compound & symmetry & case & functional & remark & result \\
\hline
AlB$_{2}$ (10-11) & P6/mmm, hexagonal & 6.1 Å film & r²SCAN & - & N(E) within ~0.2 eV of E$_{F}$ 0.270 states/eV per atom \\
Hf3Rh2CoAl3 & P-62m & - & r²SCAN & - & N(E) within ~0.2 eV of E$_{F}$ 0.652 states/eV per atom \\
Ti$_{3}$V$_{2}$Mn$_{3}$ & Immm, orthorhombic & - & r²SCAN & - & N(E) within ~0.2 eV of E$_{F}$ 0.830 states/eV per atom \\
Ti$_{2}$Te & I4/mmm, tetragonal & - & AM05 & - & N(E) within ~0.2 eV of E$_{F}$ 0.738 states/eV per atom; average band velocity magnitude at E$_{F}$ 3.972 10⁵ m/s \\
Nb$_{2}$Al & I4/mmm, tetragonal & - & DFT-LDA & - & N(E) within ~0.2 eV of E$_{F}$ 1.023 states/eV per atom; average band velocity magnitude at E$_{F}$ 2.987 10⁵ m/s \\
NbCu2Zn3 & P4/mmm & (110) surface, 4.0 Å film & r²SCAN & - & N(E) within ~0.2 eV of E$_{F}$ 0.547 states/eV per atom \\
Nb$_{4}$Mo$_{3}$Cr (110) & P4/mmm, tetragonal & 4.5 Å film & HSE & - & N(E) within ~0.2 eV of E$_{F}$ 0.648 states/eV per atom; spin polarisation of the electronic states near the Fermi level 3.73 %; maximum local spin moment 2.995 μB \\
Ir2CuAl4 & R-3m & - & DFT-LDA & - & N(E) within ~0.2 eV of E$_{F}$ 0.264 states/eV per atom \\
RhPdBi & P4/nmm, tetragonal & - & r²SCAN+rVV10 & - & N(E) within ~0.2 eV of E$_{F}$ 0.342 states/eV per atom \\
CrCoCuSn & P4/nmm, tetragonal & - & GGA-PBEsol & - & N(E) within ~0.2 eV of E$_{F}$ 0.772 states/eV per atom; spin polarisation of the electronic states near the Fermi level 45.28 %; maximum local spin moment 2.688 μB \\
Mn$_{4}$VFeTi$_{2}$N$_{2}$ & I4/mmm, tetragonal & - & r²SCAN & doubtful & N(E) within ~0.2 eV of E$_{F}$ 0.587 states/eV per atom; spin polarisation of the electronic states near the Fermi level -4.14 %; maximum local spin moment 2.782 μB \\
Cu3AsS4 & P-43m & +2% biaxial strain in the (111) plane & DFT-LDA & - & N(E) within ~0.2 eV of E$_{F}$ 0.376 states/eV per atom \\
Ca3HgO & Pm-3m & on the lattice of Ca3ZnO & GGA-PBEsol & - & N(E) within ~0.2 eV of E$_{F}$ 0.643 states/eV per atom; elastic constant C$_{44}$ 44.66 GPa \\
LaTaPO & P4/nmm & - & DFT-LDA & - & N(E) within ~0.2 eV of E$_{F}$ 0.410 states/eV per atom \\
α′-Ag$_{3}$In & Pm-3m, cubic & +3.38% shear strain between [001] and [110] & r²SCAN-L & - & N(E) within ~0.2 eV of E$_{F}$ 0.310 states/eV per atom; average band velocity magnitude at E$_{F}$ 11.94 10⁵ m/s; shear stress 0.682 GPa \\
Ca2Au2Al & C2/c & (100) surface, 14.8 Å film & r²SCAN & - & N(E) within ~0.2 eV of E$_{F}$ 0.480 states/eV per atom \\
BaMgZn2 & R3m & +2% uniaxial strain along [0001] & HSE & - & N(E) within ~0.2 eV of E$_{F}$ 0.584 states/eV per atom; average band velocity magnitude at E$_{F}$ 4.935 10⁵ m/s; strain energy E$_{s}$ 1.321 meV/atom; uniaxial tensile stress (negative in compression) 0.714 GPa \\
Zr2Cu3AgSi4 & C222 & - & HLE17 & - & N(E) within ~0.2 eV of E$_{F}$ 0.271 states/eV per atom \\
ReMo2S4Se2 & Cm, #8 & freestanding sheet, thickness of 2 layers & optB88-vdW & - & N(E) within ~0.2 eV of E$_{F}$ 0.594 states/eV per atom \\
CoPt$_{3}$Ni$_{3}$ & Imm2, orthorhombic & - & r²SCAN & - & N(E) within ~0.2 eV of E$_{F}$ 0.920 states/eV per atom; spin polarisation of the electronic states near the Fermi level -64.61 %; maximum local spin moment 2.100 μB \\
Ti2Rh3 & - & (001) film, about 8 Å thick & r²SCAN+SOC & - & N(E) within ~0.2 eV of E$_{F}$ 0.973 states/eV per atom \\
Ti$_{2}$VB$_{6}$ & P6/mmm, hexagonal & - & HSE & - & N(E) within ~0.2 eV of E$_{F}$ 0.223 states/eV per atom \\
Mg4IrCu2 & - & (0001) film, about 14 Å thick (on the ordered crystal's own axes) & r²SCAN & - & N(E) within ~0.2 eV of E$_{F}$ 0.539 states/eV per atom \\
TaNbMoNi & F-43m & - & sX-LDA & - & N(E) within ~0.2 eV of E$_{F}$ 0.764 states/eV per atom; average band velocity magnitude at E$_{F}$ 4.515 10⁵ m/s \\
BaVNiP$_{2}$ & I-4m2, tetragonal & - & r²SCAN & - & N(E) within ~0.2 eV of E$_{F}$ 0.339 states/eV per atom; spin polarisation of the electronic states near the Fermi level 54.11 %; Voigt–Reuss–Hill shear modulus 44.74 GPa; polycrystalline Young's modulus (Hill) 112.7 GPa; elastic constant C$_{11}$ 155.3 GPa; elastic constant C$_{12}$ 42.01 GPa \\
FeCo4Ni2 & R3m & - & MGGAC & - & N(E) within ~0.2 eV of E$_{F}$ 0.858 states/eV per atom; spin polarisation of the electronic states near the Fermi level -70.00 %; maximum local spin moment 2.764 μB \\
rock-salt HgSe & Fm-3m, cubic & at 4.5 GPa & HSE & - & N(E) within ~0.2 eV of E$_{F}$ 0.378 states/eV per atom; average band velocity magnitude at E$_{F}$ 7.074 10⁵ m/s \\
TiNb$_{2}$CN$_{2}$ & P-3m1, trigonal & - & DFT-LDA & - & N(E) within ~0.2 eV of E$_{F}$ 0.452 states/eV per atom \\
CoNi3Mn2 & P3m1 & - & LAK & - & N(E) within ~0.2 eV of E$_{F}$ 1.020 states/eV per atom; spin polarisation of the electronic states near the Fermi level -63.80 %; maximum local spin moment 3.397 μB \\
NbVPd$_{8}$ & Cmmm, orthorhombic & - & WC & - & N(E) within ~0.2 eV of E$_{F}$ 1.061 states/eV per atom \\
YAuZn$_{4}$ & F-43m, cubic & on the lattice of YRhZn4 & WC & - & N(E) within ~0.2 eV of E$_{F}$ 0.571 states/eV per atom \\
CaLaLuZn & I4/mmm, tetragonal & - & BEEF-vdW & - & N(E) within ~0.2 eV of E$_{F}$ 1.218 states/eV per atom \\